DFT results

r2SCAN predicts that Li3CeNp2Se6 [C2/m] has a distance to the next valence band of its spin of 0.15 eV and a distance to the valence top of the other spin of 1.55 eV.
r2SCAN+rVV10 with HSE06 band edges gives N on Se's site in Cs2Ac2ZrSe6 [C2/m] (site 4i at 0.23 0 0.31) a zero phonon line (electron capture at charge 0) of 1.95 eV, a relaxation energy (electron capture at charge 0) of 0.82 eV, a mean phonon energy (electron capture at charge 0) of 17 meV, a lower bound on the Huang Rhys factor (electron capture at charge 0) of 47.2, a classical barrier to nonradiative capture (electron capture at charge 0) of 0.38 eV and an emission peak if radiative (electron capture at charge 0) of 1.13 eV.
r2SCAN predicts that Rb2BaAcF8 [I-4m2] has a field gradient Vzz (Ba) of -5.66 ×10²¹ V/m², a field gradient's asymmetry (Ba) of 0.00, a quadrupole coupling size (Ba) of 32.3 MHz, a highest NQR line (Ba) of 16.1 MHz, a field gradient Vzz (Ac) of -8.48 ×10²¹ V/m² and a field gradient's asymmetry (Ac) of 0.00.
r2SCAN gives GaAlSe3 [Cmc21] (remark: signs depend on the cell's orientation) a second-harmonic coefficient (d33) of 11.9 pm/V, a second-harmonic coefficient (d32) of -4.82 pm/V and a second-harmonic coefficient (d31) of -2.56 pm/V.
r2SCAN predicts that Ta5Co [Cmmm] has a site moments (Co) of 1.49 μB.
r2SCAN predicts that gamma-Ni31Si12 has an interband ε2 (3 eV) of 9.3 and an interband ε2 (5 eV) of 8.6.
r2SCAN gives Sr2CoSe4 [P21/c] a density of 5.05 g/cm³, an energy above competing phases of 60 meV/atom, a cohesive energy of 4.07 eV/atom and a states at Fermi level of 0.21 per eV per atom.
r2SCAN+rVV10 with HSE06 band edges predicts that Zn vacancy in Cd4ZnSe5 [R3m] (in the growth that favours it most) has a formation energy with Fermi level at valence band top (charge +2) of 1.26 eV, a formation energy with Fermi level at valence band top (charge +1) of 2.22 eV, a formation energy with Fermi level at valence band top (charge 0) of 1.83 eV, a formation energy with Fermi level at valence band top (charge -1) of 2.17 eV and a formation energy with Fermi level at valence band top (charge -2) of 3.01 eV.
r2SCAN predicts that a nearest-neighbor Sn_C–Sn_C pair in cubic diamond (carbon) (remark: Sn_C–Sn_C(0) may not be converged) has a binding energy (positive if they attract) (Sn_C(0) + Sn_C(0) → Sn_C–Sn_C(0)) of -4.56 eV.
PET-OMat-S (machine-learned potential) predicts that NiAs-type titanium monosulphide (remark: without LO-TO splitting) has a top optical phonon of 366 cm⁻¹.
LAK predicts that ThRh3 [Pm-3m] has a net moment of 0.00 μB per atom.
BEEF-vdW gives Ta_Zn in LiNbO3-type zinc tin trioxide [R3c] (substitution level 1/8) (remark: doubtful: it includes the strain energy of another functional's geometry) a substitution energy of -1.30 eV.